crystal; space group; case; method; remark; result
lead sesquioxide (Pb2O3); P21/c; -; r²SCAN shifted to the HSE06 gap; -; "theoretical offset of the absorption onset above the band gap 0.22 eV; direct-transition absorption onset at α = 10 × 10⁴ cm⁻¹ 2.91 eV; α_direct at λ = 589 nm 0.00 per μm; ideal solar cell efficiency η (thickness L = 0.5 μm, direct absorption) 16.0 %"
cubic Ca3SnO(100) on monoclinic Ag2SiS3(001); -; -; r²SCAN+rVV10; -; "W_sep 1.40 J m-2; shortest interfacial contact distance 2.12 Å; interfacial dipole shift -1.56 eV"
WOF4; I4; interstitial H; r²SCAN+rVV10 with HSE06 band edges; further charges may be stable; "no. of unpaired electrons for defect charge +1 0.00; no. of unpaired electrons for defect charge 0 1"
F6MgSe; P21/c; -; HSE06; -; "high-frequency dielectric constant 2.39; refractive index 1.55; birefringence 0.004; reflectivity below the band gap 0.046; electronic polarizability 8.00 Å³ per formula unit"
Sr3Pd4Bi4; Immm; -; r²SCAN+rVV10; -; "energy width ΔE of the hyperbolic window 0.14 eV; average interband contribution to Im(ε) in the 800–2500 nm range 21"
H10Mg3Rb4; Cmce; -; r²SCAN; -; highest polar LO phonon frequency 1392 1/cm
Fm-3m Au(110) on P-62m CaAgP(10-10); -; -; r²SCAN+rVV10; -; "shortest interfacial contact distance 2.38 Å; interfacial dipole shift 2.38 eV"
Ba2O9P2Te; P-1; -; r²SCAN; -; "E_hull 0.0 meV atom⁻¹; crystal binding energy relative to isolated atoms 5.37 eV atom⁻¹; crystallographic density Dx 4.69 g/cm3; formation energy with SOC -2.603 eV atom⁻¹"
gallium niobate (GaNbO4); I-4; -; mBEEF; doubtful; mh* (harmonic average over directions) 5.478 mₑ
Ag2RhSr5; C2/c; -; r²SCAN; -; "Vzz(Rh) -2.17 ×10²¹ V/m²; rhodium electric field gradient (EFG) asymmetry parameter 0.95; Vzz(Ag) -2.73 ×10²¹ V/m²; silver electric field gradient (EFG) asymmetry parameter 0.95"
strontium zirconium selenide (SrZrSe3); Pnma; 600 K; r²SCAN+rVV10; -; "upper cut-off frequency enclosing 50% of the integrated spectral thermal conductivity κ(ω) 49 1/cm; upper cut-off frequency enclosing 90% of the integrated spectral thermal conductivity κ(ω) 152 1/cm"
long-period superstructure epsilon-Cu3Sn; -; -; r²SCAN; -; "CIE L* 79; color coordinate a* -3; b* coordinate in CIELAB colour space -5; chroma (C*ab) 6"